DFT results

Task: estimate the band alignment in G0W0 (on r2SCAN's bands) result for a (0001)-oriented surface of In2HfF6 (indium hafnium fluoride) in #164 (against: water).
Answer: G0W0 driving force for photocatalytic hydrogen evolution at pH 7 1.36 eV, G0W0 driving force for oxygen evolution at pH 7 0.22 eV and G0W0 limiting driving force for water splitting at pH 7 0.22 eV